Computed values

- tetragonal LaSi2TaO8 (I-4m2): revPBE conventional cell volume (24 atoms) 293.5 Å³, volume per atom 12.23 Å³
- monoclinic AuCu3In4 (P2/m): PW91 conventional cell volume (Z = 1) 163.8 Å³
- tetragonal GeV2C2Sn (I-4m2): PET-OMat-S (machine-learned potential) conventional cell volume 193.7 Å³, number of formula units Z 2
- monoclinic Nb2S5 (C2/c): GGA-PBEsol cell volume V (28 atoms) 555.4 Å³, volume per atom 19.84 Å³
- NaCl-type SrS: PBE+D3 cell volume V (Z = 4) 214.2 Å³
- rutile RuO2: DFT-LDA unit cell volume (Z = 2) 60.43 Å³, volume per atom 10.07 Å³
- monoclinic Rb3LaCl6 (C2/m): PET-OMAD-S (machine-learned potential) unit-cell volume (Z = 2) 723.2 Å³
- tetragonal KCuCrF6 (P4mm): r²SCAN+U unit-cell volume 125.2 Å³, number of formula units Z 1, volume per atom 13.91 Å³
- orthorhombic Cd2InGe2N5 (C2221): r²SCAN unit cell volume 541.6 Å³, number of atoms in the cell 40
- cubic MgIr2Si (Fm-3m): GGA-PBEsol volume of the unit cell 212.8 Å³, number of formula units Z 4
- monoclinic La6IrPt2Br3 (C2/m): r²SCAN+rVV10 cell volume V (24 atoms) 722.2 Å³
- hexagonal SiNb3C2N2 (P-6m2): GGA-PBE conventional cell volume 84.87 Å³, number of atoms in the cell 8, volume per atom 10.61 Å³
- tetragonal Cu2ScGaSe4 (I-42m): GGA-PBEsol conventional cell volume (Z = 2) 359.2 Å³, volume per atom 22.45 Å³
- monoclinic YSc2InN4 (C2/m): GGA-PBEsol volume of the unit cell 197.1 Å³, number of atoms in the cell 16
- tetragonal V8Pt (I4/mmm): GGA-PBEsol volume of the conventional unit cell (18 atoms) 235.8 Å³
- hexagonal HfMo2N3 (P-6m2): GGA-PBE cell volume 128.5 Å³, number of atoms in the cell 12, volume per atom 10.71 Å³
- orthorhombic Ti2Te3 (Pbcn): r²SCAN+rVV10 volume of the unit cell (Z = 4) 511.4 Å³
- trigonal Cd3SSeTe (P3m1): GGA-PBE unit cell volume (12 atoms) 363.5 Å³, volume per atom 30.29 Å³
- rhombohedral MgVI4 (R-3m): HSE06+D3(BJ) unit cell volume (hexagonal axes) 563.7 Å³, number of atoms in the cell 18
- triclinic Ba2Sb2AsP3 (P1): MACE-MPA-0 (machine-learned potential) volume of the unit cell (8 atoms) 231.9 Å³
- V3IrRh2 (C2/m): GGA-PBEsol conventional cell volume (Z = 2) 159.3 Å³
- ScIn2S4 (Imma): GGA-PBEsol unit cell volume (Z = 4) 640.0 Å³
- AuCu3-type YPd3: DFT-LDA conventional cell volume (4 atoms) 64.72 Å³, volume per atom 16.18 Å³
- Rb3Mo2O8 (C2/m): r²SCAN+U unit-cell volume 1486 Å³, number of formula units Z 6, volume per atom 19.05 Å³
- NaSrSb (F-43m): PET-OMAD-S (machine-learned potential) unit cell volume (12 atoms) 432.0 Å³
- monoclinic Sc6As2PSb3 (C2/m): MACE-MPA-0 (machine-learned potential) volume of the unit cell (24 atoms) 542.8 Å³
- wurtzite GaP (P63mc): SCAN unit-cell volume (4 atoms) 82.02 Å³
- cubic K2YO6I (Fm-3m): HSE unit-cell volume 554.4 Å³, number of formula units Z 4
- LuInSe2 (R3m): r²SCAN cell volume V (hexagonal axes) 331.0 Å³, number of atoms in the cell 12
- orthorhombic WTaRuNi (Pmmm): GGA-PBEsol volume of the conventional unit cell (4 atoms) 56.64 Å³
- orthorhombic Na2GeO3 (Cmc21): r²SCAN+rVV10 unit cell volume 324.4 Å³, number of formula units Z 4
- Sn2PtS3Se3 (Cm): DFT-LDA (remark: doubtful: it relaxed to a cell whose proportions differ from the given one's by over 8%) unit cell volume 382.5 Å³, number of atoms in the cell 18